{"formula": "hexagonal CsLi2Ba2MgF9", "sg": "P6_3/mmc, No. 194", "case": "compare: mixture", "xc": "RPBE against the same mixture", "RPBE reaction energy for formation from the competing phases [meV per atom]": 29}
{"formula": "orthorhombic Mg3Cu2Sn3", "sg": "Imm2, No. 44", "case": "compare: mixture", "xc": "RPBE against the same mixture", "RPBE reaction energy for formation from the competing phases [meV per atom]": 62}
{"formula": "NdCuO2", "sg": "R-3m", "case": "compare: mixture", "xc": "RPBE against the same mixture", "RPBE reaction energy for formation from the competing phases [meV per atom]": -47}
{"formula": "hexagonal Na6MgS4", "sg": "P6_3mc, No. 186", "case": "compare: mixture", "xc": "RPBE against the same mixture", "RPBE reaction energy for formation from the competing phases [meV per atom]": 9}
{"formula": "tetragonal Lu4Pd3", "sg": "I4/mmm, No. 139", "case": "compare: mixture", "xc": "RPBE against the same mixture", "RPBE reaction energy for formation from the competing phases [meV per atom]": 36}
{"formula": "orthorhombic LaPtCd2", "sg": "Cmcm, No. 63", "case": "compare: mixture", "xc": "RPBE against the same mixture", "RPBE reaction energy for formation from the competing phases [meV per atom]": -21}
{"formula": "ThSnF6", "sg": "P3", "case": "compare: mixture", "xc": "RPBE against the same mixture", "RPBE reaction energy for formation from the competing phases [meV per atom]": 60}
{"formula": "orthorhombic Rb2MoSe4", "sg": "Pnma, No. 62", "case": "compare: mixture", "xc": "RPBE against the same mixture", "RPBE reaction energy for formation from the competing phases [meV per atom]": -57}
{"formula": "tetragonal SrPd2Zn2", "sg": "I4/mmm, No. 139", "case": "compare: mixture", "xc": "RPBE against the same mixture", "RPBE reaction energy for formation from the competing phases [meV per atom]": 41}
{"formula": "MgCo2NiC", "sg": "P4/mmm", "case": "compare: mixture", "xc": "RPBE against the same mixture", "RPBE reaction energy for formation from the competing phases [meV per atom]": 16}